Calculated properties

## C9H15BN8 (space group P-1)
r²SCAN+rVV10 results
distance to the next valence band: 0.05 eV

## Ca2YbSbBr3 (space group P4/mmm)
r²SCAN+rVV10 results
distance to the next valence band: 0.00 eV

## KCrS3 (space group Immm)
r²SCAN+rVV10 results
distance to the next valence band: 0.33 eV

## C7H14NNaO9P2 (space group P-1)
r²SCAN+rVV10 results
distance to the next valence band: 0.01 eV

## C18H14Cl2OTi (space group P-1)
r²SCAN+rVV10 results
distance to the next valence band: 0.04 eV

## BaBeTh2N4 (space group Cmcm)
r²SCAN results
distance to the next valence band: 0.00 eV

## TlCaBiI6 (space group P312)
r²SCAN+rVV10 results
distance to the next valence band: 0.33 eV

## NaTl2NbSe4 (space group I-4)
r²SCAN+rVV10 results
distance to the next valence band: 0.31 eV

## In2GaCl3 (space group P-1)
r²SCAN+rVV10 results
distance to the next valence band: 0.75 eV

## La2MoTe3O12 (space group Pnma)
r²SCAN results
distance to the next valence band: 0.00 eV

## Fr2NaHoCl6 (space group Fm-3m)
r²SCAN+rVV10 results
distance to the next valence band: 0.00 eV

## VHSeS (space group R3m)
r²SCAN+rVV10 results
distance to the next valence band: 0.67 eV

## Rb2CdZn2O4 (space group C2/m)
r²SCAN results
distance to the next valence band: 0.47 eV

## C12H12O2 (space group P21/c)
r²SCAN+rVV10 results
distance to the next valence band: 0.00 eV

## AsS5Cl (space group P1)
r²SCAN+rVV10 results
distance to the next valence band: 0.19 eV

## Cs4Rb3NaH8 (space group R-3m)
r²SCAN+rVV10 results
distance to the next valence band: 0.13 eV

## C15H14ClN5O4 (space group C2/c)
r²SCAN+rVV10 results
distance to the next valence band: 0.00 eV

## Ba2BiPaS6 (space group C2/m)
r²SCAN+rVV10 results
distance to the next valence band: 0.17 eV

## Ba3Sc2Ge4O14 (space group C2)
r²SCAN results
distance to the next valence band: 0.22 eV

## strontium hexagallate magnetoplumbite
r²SCAN results
distance to the next valence band: 0.00 eV

## CdZnS2 (space group Cm)
r²SCAN results
distance to the next valence band: 0.01 eV

## SrHgI2 (space group R-3m)
r²SCAN+rVV10 results
distance to the next valence band: 1.03 eV

## CaZr(AsO4)2 (space group I-4m2)
r²SCAN results
distance to the next valence band: 0.06 eV

## CdSb (space group Pbca)
r²SCAN+rVV10 results
distance to the next valence band: 0.00 eV

## K2LaBiTe4 (space group P2/m)
r²SCAN+rVV10 results
distance to the next valence band: 0.01 eV

## K2ScHBr6 (space group P-1)
r²SCAN+rVV10 results
distance to the next valence band: 0.00 eV

## C34H26F2N10O4Pd (space group P-1)
r²SCAN+rVV10 results
distance to the next valence band: 0.17 eV

## PtC10N2H8Br2Cl2 (space group P-1)
r²SCAN+rVV10 results
distance to the next valence band: 0.18 eV

## AuP (space group Imma)
r²SCAN results
distance to the next valence band: 1.63 eV

## CuSc2InS4 (space group Cmcm)
r²SCAN results
distance to the next valence band: 0.26 eV

## C22H28N6O8Zn (space group P-1)
r²SCAN+rVV10 results
distance to the next valence band: 0.24 eV

## C15H15ClN4O4 (space group P-1)
r²SCAN+rVV10 results
distance to the next valence band: 0.00 eV